Calculated properties

| crystal | space group | method | remark | result |
|---|---|---|---|---|
| rock-salt scandium monosulfide | #225 | r2SCAN+D4 | - | unit cell volume (Z = 4) 139.8 Å³ |
| radium iron chloride (RaFeCl4) | #98 | r2SCAN+U+rVV10 | - | unit cell volume 810.2 Å³; number of formula units Z 4 |
| calcium hafnium oxide (CaHf2O2) | #166 | r2SCAN | - | unit cell volume (hexagonal axes) 217.5 Å³; number of atoms in the cell 15 |
| yttrium titanium boride (Y2Ti3B2) | #14 | r2SCAN | - | unit cell volume (56 atoms) 1004 Å³ |
| barium gold germanide (BaAuGe3) | #107 | SOGGA11 | - | unit cell volume 230.6 Å³; number of formula units Z 2 |
| chalcostibite copper antimony disulfide | - | PBE0 | - | unit cell volume (16 atoms) 337.0 Å³ |
| Au-Cu compound AuCu2 | #139 | PBE | - | unit cell volume (Z = 2) 83.84 Å³ |
| SnBrF | #62 | r2SCAN+rVV10 | - | unit cell volume 323.5 Å³; number of formula units Z 4 |
| CdCuTeF | P4/nmm | PET-MAD-S 1.6 (machine-learned potential) | - | unit cell volume 146.7 Å³; number of formula units Z 2; volume per atom 18.34 Å³ |
| NaAlS2 | R-3m | r2SCAN+rVV10 | - | unit cell volume (hexagonal axes) 212.3 Å³; number of formula units Z 3; volume per atom 17.69 Å³ |
| Ru-Co-Cu compound RuCo4Cu3 | #47 | PBEsol | - | unit cell volume 89.73 Å³; number of atoms in the cell 8; volume per atom 11.22 Å³ |
| HP-bismuth oxide | - | HSE06 | - | unit cell volume (20 atoms) 326.5 Å³ |
| tantalum sulfide (Ta2S5) | #65 | optB86b-vdW | - | unit cell volume 340.1 Å³; number of atoms in the cell 14 |
| CaMo2B6 | R-3m | PBE | - | unit cell volume (hexagonal axes) 267.8 Å³; number of atoms in the cell 27 |
| Rb3NbSe2Te2 | Fmm2 | HSE06 | - | unit cell volume 1318 Å³; number of atoms in the cell 32 |
| Ru-Co-Ni compound Ru2CoNi | #123 | LDA | doubtful | unit cell volume (4 atoms) 46.76 Å³ |